Computed values

We ran r²SCAN on the 121Sb Mössbauer parameters of monoclinic Ag5SbO4 in No. 12 and found that its isomer shift (IS) at the Sb site relative to InSb is 6.44 mm/s, its Sb quadrupole interaction eQV_zz is 10.14 mm/s, its Sb-site V_zz is -23.1 ×10²¹ V/m² and its EFG asymmetry parameter η at the Sb site is 0.50.